Ca2VO3 in P-3m1 by r2SCAN+U → magnetic moment 0.00 μB per formula unit
rubidium pentafluoroantimonate in #63 by r2SCAN → magnetic moment 0.00 μB per formula unit
ZrVSi<sub>2</sub>O<sub>7</sub> in #5 by r2SCAN+U → net moment 0.00 μB/formula unit
Ru<sub>2</sub>Co<sub>2</sub>Cu<sub>3</sub>Al<sub>7</sub> in #99 by PBE → total magnetic moment 0.23 μB/formula unit